{"formula": "NdCuSi", "sg": "P63/mmc", "xc": "HISS", "cell volume [Å³]": 121.3, "number of formula units Z": 2, "volume per atom [Å³]": 20.21}
{"formula": "LiCd2InTe2Se2", "sg": "Fmm2", "xc": "optB88-vdW", "unit cell volume (32 atoms) [Å³]": 1012}